Simulation summary

- Cu₃InO₆ in Cmmm, #65: r2SCAN+U cell volume 208.2 Å³, number of atoms in the cell 20, volume per atom 10.41 Å³
- B2 RhZn: r²SCAN cell volume (Z = 1) 26.60 Å³, volume per atom 13.30 Å³
- BeMn₄SiB₄PoO₁₂ in I4̄, #82: r2SCAN+U cell volume 536.4 Å³, number of atoms in the cell 46
- Cd₃Zn₄S₆Se in R3m, #160: PBEsol cell volume (hexagonal axes) 921.1 Å³, number of atoms in the cell 42
- Mo₄W₅ in P3̄m1, #164: optB88-vdW cell volume 144.4 Å³, number of atoms in the cell 9
- Ca₅ZnO₆ in P6̄m2, #187: PBE cell volume (12 atoms) 191.2 Å³
- Na4MgCu in I422: PET-OMAD-S (machine-learned potential) cell volume (12 atoms) 331.2 Å³
- scacchite (MnCl₂) in R3̄m, #166: r2SCAN+U+rVV10 cell volume (hexagonal axes) 205.7 Å³, number of atoms in the cell 9